Calculated properties

[r²SCAN] In₃Sr (space group P6₃/mmc): conventional cell volume (Z = 2) = 231.3 Å³
[r²SCAN] Ca₂LiOs₃ (space group P6₃/mmc): conventional cell volume (Z = 2) = 216.0 Å³
[PET-OMat-S (machine-learned potential)] CdLi₂Pb (space group Fm3̄m): conventional cell volume = 322.9 Å³, number of formula units Z = 4, volume per atom = 20.18 Å³
[r²SCAN+D3(BJ)-ATM] CuGaHg₂S₄ (space group I4̄): conventional cell volume = 347.6 Å³, number of atoms in the cell = 16, volume per atom = 21.73 Å³
[LDA] Cu₃Mo₂ (space group P4/nmm): conventional cell volume = 126.0 Å³, number of formula units Z = 2
[r²SCAN] AgZn2InS4 (space group I-4): conventional cell volume = 349.8 Å³, number of atoms in the cell = 16, volume per atom = 21.86 Å³
[r²SCAN] F₆LuRh (space group R3̄): conventional cell volume (hexagonal axes, Z = 3) = 342.2 Å³, volume per atom = 14.26 Å³
[GGA-PBEsol] C54 TiSi2 (space group Fddd): conventional cell volume = 331.0 Å³, number of atoms in the cell = 24, volume per atom = 13.79 Å³
[r²SCAN] Ag₃Zr₂ (space group I4/mmm): conventional cell volume (10 atoms) = 193.9 Å³, volume per atom = 19.39 Å³
[LDA] B2PN (space group P-4m2): conventional cell volume = 33.72 Å³, number of formula units Z = 1
[r²SCAN] zircon-type LaO₄V: conventional cell volume (24 atoms) = 364.7 Å³
[optPBE-vdW] Sb8S9 (space group R-3m): conventional cell volume (hexagonal axes, Z = 3) = 1351 Å³
[r²SCAN] C₂TaVW (space group R3m): conventional cell volume (hexagonal axes, 15 atoms) = 171.5 Å³
[r²SCAN+rVV10] OS₅SrTa₂ (space group Cm): conventional cell volume = 394.3 Å³, number of atoms in the cell = 18
[SevenNet-l3i5+D3(BJ) (machine-learned potential)] CuSScSe (space group C2/m): conventional cell volume (16 atoms) = 301.1 Å³
[GGA-PBE] Cd₂HgSeTe₂ (space group I4̄m2): conventional cell volume (Z = 2) = 412.1 Å³
[GGA-PBEsol] CGeSi₂ (space group Pmn2₁): conventional cell volume (8 atoms) = 124.0 Å³, volume per atom = 15.50 Å³
[r²SCAN] Nb₃O₆Y (space group P1̄): conventional cell volume (20 atoms) = 259.0 Å³
[r²SCAN] B₃Co₄Mn₅ (space group Amm2): conventional cell volume (48 atoms) = 493.9 Å³
[GGA-PBE] Ba₄Co₂Li₃P₆ (space group Cmcm): conventional cell volume = 1428 Å³, number of formula units Z = 4, volume per atom = 23.80 Å³
[r²SCAN+D3(BJ)] Au₄In (space group I4/m): conventional cell volume (Z = 2) = 178.6 Å³
[SevenNet-0 (machine-learned potential)] BaGeO₃ (space group P6₃/mmc): conventional cell volume = 148.4 Å³, number of formula units Z = 2, volume per atom = 14.84 Å³
[r²SCAN] hexagonal GeMnNi (space group P6₃/mmc): conventional cell volume = 78.42 Å³, number of atoms in the cell = 6
[PET-OMat-S (machine-learned potential)] AlAs₂Ga₂InN₂ (space group Pm): conventional cell volume = 143.1 Å³, number of atoms in the cell = 8